Simulation summary

When orthorhombic La2Ni5Ga4 (Fmmm, no. 69) is calculated with DFT-r2SCAN, the magnetic moment is 0.52 μB/formula unit. When tetragonal Ta2PdH2 (I4/mmm, no. 139) is calculated with DFT-PBE, the total spin moment is 0.00 μB per formula unit. We ran DFT-r2SCAN on CsCl-type SmTl (remark: 4f moments left out) and found that its net magnetic moment per formula unit is 0.00 μB. When tetragonal LiCu2VO4 (I-4, no. 82) is calculated with DFT-r2SCAN, the magnetic moment per formula unit is 0.00 μB. When monoclinic CuAl2Te3I (Cm, no. 8) is calculated with HSE06+D3, the magnetic moment is 0.00 μB/formula unit. We ran r2SCAN+rVV10 on CsIF (I4/mmm) and found that its net magnetic moment is 0.00 μB per formula unit. When tetragonal FeIrO4 (I4_1md, no. 109) is calculated with r2SCAN+U, the magnetic moment per formula unit is 0.00 μB. When Bi2Sb2F15 (P1) is calculated with HSEsol, the total magnetic moment per formula unit is 0.00 μB. We ran DFT-r2SCAN on Ni3Pt12Al (P4/mmm) and found that its magnetic moment is 0.00 μB/formula unit. We ran DFT-r2SCAN on tetragonal CuMgO2 (I4_1/amd, no. 141) and found that its net magnetic moment is 0.00 μB/formula unit. We ran DFT-r2SCAN on Mn2GaGe (I4mm) and found that its magnetic moment per formula unit is 6.67 μB. When rhombohedral potassium hexaiodotellurate(IV) (R-3, no. 148) is calculated with r2SCAN+rVV10, the net magnetic moment per formula unit is 0.00 μB.